crystal  space group  method  remark  result
BaAu₂Se₂  #141  r²SCAN+SOC  -  undoped thermopower S at 900 K with relaxation time inversely proportional to the DOS -785 uV/K
KCuZrSe₃  #63  HSE06+SOC  -  undoped thermopower S at 600 K with relaxation time inversely proportional to the DOS 644 uV/K; undoped thermopower S at 900 K with relaxation time inversely proportional to the DOS 403 uV/K
YPtGe2  Immm  HSE06+SOC  -  undoped thermopower S at room temperature with relaxation time inversely proportional to the DOS 0 uV/K; undoped thermopower S at 600 K with relaxation time inversely proportional to the DOS 9 uV/K; undoped thermopower S at 900 K with relaxation time inversely proportional to the DOS 17 uV/K
K₅CuSb₂  #166  r²SCAN+SOC  The undoped crystal's own electrons and holes change the coefficient by 10 μV/K or more up to 10¹⁸ per cm³ at 900 K, and the second set's often at heavier doping and lower temperature too. Those values hang on the gap, and on giving electrons and holes the same relaxation time. r2SCAN usually makes a gap too narrow. HSE06 gives these bands a gap of 1.34 eV  undoped thermopower S at 900 K with relaxation time inversely proportional to the DOS -682 uV/K
ordered Mg₀.₅Hg₀.₅S  #156  r²SCAN+SOC  The undoped crystal's own electrons and holes change the coefficient by 10 μV/K or more up to 10¹⁸ per cm³ at 900 K, and the second set's often at heavier doping and lower temperature too. Those values hang on the gap, and on giving electrons and holes the same relaxation time. r2SCAN usually makes a gap too narrow. HSE06 gives these bands a gap of 1.72 eV  undoped thermopower S at 600 K with relaxation time inversely proportional to the DOS -933 uV/K; undoped thermopower S at 900 K with relaxation time inversely proportional to the DOS -616 uV/K
Ba₄YCuW₂O₁₂  #123  HSE06+SOC  -  undoped thermopower S at 900 K with relaxation time inversely proportional to the DOS -758 uV/K
zinc-blende ZnTe  -  r²SCAN+SOC  -  undoped thermopower S at 900 K with relaxation time inversely proportional to the DOS -874 uV/K
Sr₂SnSbP  #11  HSE06+SOC  -  undoped thermopower S at 600 K with relaxation time inversely proportional to the DOS -700 uV/K; undoped thermopower S at 900 K with relaxation time inversely proportional to the DOS -471 uV/K
ScAuSi  #187  r²SCAN+SOC  The undoped crystal's own electrons and holes change the coefficient by 10 μV/K or more up to 10²⁰ per cm³ at 300 K, up to 10²⁰ at 600 K and up to 10²⁰ at 900 K, and the second set's often at heavier doping and lower temperature too. Those values, of which some even have their sign reversed, hang on the overlap, and on giving electrons and holes the same relaxation time. r2SCAN can close a real gap. HSE06 gives these bands no gap  undoped thermopower S at room temperature with relaxation time inversely proportional to the DOS 59 uV/K; undoped thermopower S at 600 K with relaxation time inversely proportional to the DOS 89 uV/K; undoped thermopower S at 900 K with relaxation time inversely proportional to the DOS 71 uV/K
MgSb₂Se₄  #12  HSE06+SOC  -  undoped thermopower S at 600 K with relaxation time inversely proportional to the DOS -863 uV/K; undoped thermopower S at 900 K with relaxation time inversely proportional to the DOS -580 uV/K
HgZn3Se4  Pmn21  r²SCAN+SOC  -  undoped thermopower S at 600 K with relaxation time inversely proportional to the DOS -895 uV/K; undoped thermopower S at 900 K with relaxation time inversely proportional to the DOS -593 uV/K
CsNdTe₂  #166  HSE06  -  undoped thermopower S at 900 K with relaxation time inversely proportional to the DOS -163 uV/K
SrCaZnAs₂  #36  HSE06+SOC  -  undoped thermopower S at 600 K with relaxation time inversely proportional to the DOS -420 uV/K; undoped thermopower S at 900 K with relaxation time inversely proportional to the DOS -370 uV/K
SrZn2Sb2  P-3m1  HSE06+SOC  -  undoped thermopower S at room temperature with relaxation time inversely proportional to the DOS 79 uV/K; undoped thermopower S at 600 K with relaxation time inversely proportional to the DOS -73 uV/K; undoped thermopower S at 900 K with relaxation time inversely proportional to the DOS -87 uV/K
Ag₃SbO₄  #91  r²SCAN+SOC  The undoped crystal's own electrons and holes change the coefficient by 10 μV/K or more up to 10¹⁹ per cm³ at 300 K, up to 10²⁰ at 600 K and up to 10²¹ at 900 K, and the second set's often at heavier doping and lower temperature too. Those values, of which some even have their sign reversed, hang on the gap, and on giving electrons and holes the same relaxation time. r2SCAN usually makes a gap too narrow. HSE06 gives these bands a gap of 1.04 eV  undoped thermopower S at room temperature with relaxation time inversely proportional to the DOS -403 uV/K; undoped thermopower S at 600 K with relaxation time inversely proportional to the DOS -216 uV/K; undoped thermopower S at 900 K with relaxation time inversely proportional to the DOS -162 uV/K
Sc3SnB  Pm-3m  r²SCAN+SOC  The undoped crystal's own electrons and holes change the coefficient by 10 μV/K or more up to 10²¹ per cm³ at 300 K, up to 10²¹ at 600 K and up to 10²¹ at 900 K, and the second set's often at heavier doping and lower temperature too. Those values hang on the overlap, and on giving electrons and holes the same relaxation time. r2SCAN can close a real gap. HSE06 gives these bands no gap  undoped thermopower S at room temperature with relaxation time inversely proportional to the DOS 26 uV/K; undoped thermopower S at 600 K with relaxation time inversely proportional to the DOS 18 uV/K; undoped thermopower S at 900 K with relaxation time inversely proportional to the DOS 18 uV/K
Ba₃BN₃  #123  HSE06+SOC  -  undoped thermopower S at 900 K with relaxation time inversely proportional to the DOS -685 uV/K
Cu2MgGeTe4  I-42m  r²SCAN+SOC  The undoped crystal's own electrons and holes change the coefficient by 10 μV/K or more up to 10¹⁸ per cm³ at 300 K, up to 10¹⁹ at 600 K and up to 10²⁰ at 900 K, and the second set's often at heavier doping and lower temperature too. Those values hang on the gap, and on giving electrons and holes the same relaxation time. r2SCAN usually makes a gap too narrow. HSE06 gives these bands a gap of 0.71 eV  undoped thermopower S at room temperature with relaxation time inversely proportional to the DOS -99 uV/K; undoped thermopower S at 600 K with relaxation time inversely proportional to the DOS -49 uV/K; undoped thermopower S at 900 K with relaxation time inversely proportional to the DOS -9 uV/K
Y₂Se₃  #70  r²SCAN+SOC  -  undoped thermopower S at 900 K with relaxation time inversely proportional to the DOS -366 uV/K
GeTe₂  #122  r²SCAN+SOC  The undoped crystal's own electrons and holes change the coefficient by 10 μV/K or more up to 10¹⁹ per cm³ at 600 K and up to 10²⁰ at 900 K, and the second set's often at heavier doping and lower temperature too. Those values, of which some even have their sign reversed, hang on the gap, and on giving electrons and holes the same relaxation time. r2SCAN usually makes a gap too narrow. HSE06 gives these bands a gap of 0.61 eV  undoped thermopower S at room temperature with relaxation time inversely proportional to the DOS 161 uV/K; undoped thermopower S at 600 K with relaxation time inversely proportional to the DOS 17 uV/K; undoped thermopower S at 900 K with relaxation time inversely proportional to the DOS -38 uV/K
NiHg4  Im-3m  r²SCAN+SOC  The undoped crystal's own electrons and holes change the coefficient by 10 μV/K or more up to 10²¹ per cm³ at 300 K, up to 10²¹ at 600 K and up to 10²¹ at 900 K, and the second set's often at heavier doping and lower temperature too. Those values hang on the overlap, and on giving electrons and holes the same relaxation time  undoped thermopower S at room temperature with relaxation time inversely proportional to the DOS -11 uV/K; undoped thermopower S at 600 K with relaxation time inversely proportional to the DOS -24 uV/K; undoped thermopower S at 900 K with relaxation time inversely proportional to the DOS -36 uV/K
BaAg₂SiSe₂S₂  #5  HSE06+SOC  -  undoped thermopower S at 900 K with relaxation time inversely proportional to the DOS -438 uV/K
Na2PdSe2  Cmc21  r²SCAN+SOC  The undoped crystal's own electrons and holes change the coefficient by 10 μV/K or more up to 10¹⁹ per cm³ at 900 K, and the second set's often at heavier doping and lower temperature too. Those values, of which some even have their sign reversed, hang on the gap, and on giving electrons and holes the same relaxation time. r2SCAN usually makes a gap too narrow. HSE06 gives these bands a gap of 1.54 eV  undoped thermopower S at 600 K with relaxation time inversely proportional to the DOS -545 uV/K; undoped thermopower S at 900 K with relaxation time inversely proportional to the DOS -436 uV/K
BaTeS₂  #44  HSE06+SOC  -  undoped thermopower S at 900 K with relaxation time inversely proportional to the DOS 628 uV/K
Ti₂ReB₂  #127  HSE06+SOC  -  undoped thermopower S at room temperature with relaxation time inversely proportional to the DOS 2 uV/K; undoped thermopower S at 600 K with relaxation time inversely proportional to the DOS 7 uV/K; undoped thermopower S at 900 K with relaxation time inversely proportional to the DOS 10 uV/K
Sb2TeSe2  R3m  r²SCAN+SOC  The undoped crystal's own electrons and holes change the coefficient by 10 μV/K or more up to 10¹⁹ per cm³ at 600 K and up to 10²⁰ at 900 K, and the second set's often at heavier doping and lower temperature too. Those values hang on the gap, and on giving electrons and holes the same relaxation time. r2SCAN usually makes a gap too narrow. HSE06 gives these bands a gap of 0.32 eV  undoped thermopower S at room temperature with relaxation time inversely proportional to the DOS -61 uV/K; undoped thermopower S at 600 K with relaxation time inversely proportional to the DOS -120 uV/K; undoped thermopower S at 900 K with relaxation time inversely proportional to the DOS -106 uV/K
Mg₃Cu₂Zn₂P₄  #164  HSE06+SOC  -  undoped thermopower S at room temperature with relaxation time inversely proportional to the DOS 69 uV/K; undoped thermopower S at 600 K with relaxation time inversely proportional to the DOS 67 uV/K; undoped thermopower S at 900 K with relaxation time inversely proportional to the DOS 69 uV/K
ilmenite-type AgSbO₃  -  r²SCAN+SOC  The undoped crystal's own electrons and holes change the coefficient by 10 μV/K or more up to 10¹⁹ per cm³ at 600 K and up to 10²⁰ at 900 K, and the second set's often at heavier doping and lower temperature too. Those values, of which some even have their sign reversed, hang on the gap, and on giving electrons and holes the same relaxation time. r2SCAN usually makes a gap too narrow. HSE06 gives these bands a gap of 1.79 eV  undoped thermopower S at 600 K with relaxation time inversely proportional to the DOS -456 uV/K; undoped thermopower S at 900 K with relaxation time inversely proportional to the DOS -288 uV/K
SbS2  C2/m  HSE06+SOC  -  undoped thermopower S at 900 K with relaxation time inversely proportional to the DOS -78 uV/K
In₂Se₃  #164  r²SCAN+SOC  The undoped crystal's own electrons and holes change the coefficient by 10 μV/K or more up to 10¹⁸ per cm³ at 300 K, up to 10²⁰ at 600 K and up to 10²⁰ at 900 K, and the second set's often at heavier doping and lower temperature too. Those values, of which some even have their sign reversed, hang on the gap, and on giving electrons and holes the same relaxation time. r2SCAN usually makes a gap too narrow. HSE06 gives these bands a gap of 0.60 eV  undoped thermopower S at room temperature with relaxation time inversely proportional to the DOS -498 uV/K; undoped thermopower S at 600 K with relaxation time inversely proportional to the DOS -267 uV/K; undoped thermopower S at 900 K with relaxation time inversely proportional to the DOS -195 uV/K
Zn3N2  Ia-3  HSE06+SOC  -  undoped thermopower S at 600 K with relaxation time inversely proportional to the DOS -715 uV/K; undoped thermopower S at 900 K with relaxation time inversely proportional to the DOS -454 uV/K
HgAl₂Se₄  #227  HSE06+SOC  -  undoped thermopower S at 900 K with relaxation time inversely proportional to the DOS -642 uV/K